Calculated properties

1. La3CuCo2O9 (space group P-3c1): r2SCAN+U shear modulus μ 67.4 GPa, tensile modulus 179 GPa, transverse contraction ratio 0.33, theoretical density 7.12 g/cc, K 171 GPa, universal anisotropy factor AU 0.37
2. Ti2Co3Ni3 (space group Pmmm): DFT (r2SCAN) Drude plasma energy ħΩ_p 3.33 eV, rms electron group velocity at EF 3.93 ×10⁵ m/s, ρ0 × λ 20.8 ×10⁻¹⁶ Ω m², smallest principal plasma frequency 3.18 eV, largest principal plasma frequency 3.41 eV, product of bulk resistivity and mean free path (ρ0λ) along the optimal axis 19.3 ×10⁻¹⁶ Ω m²
3. Li4Bi3SbSe8 (space group R-3m): r2SCAN+rVV10 effective static dielectric constant seen by a point charge 166.3
4. KYGeS4 (space group P21): hybrid DFT (HSE06) high-frequency dielectric constant 4.39, index of refraction 2.10, birefringence 0.269, normal-incidence reflectance below the band gap 0.125, electronic dipole polarizability 22.0 Å³ per formula unit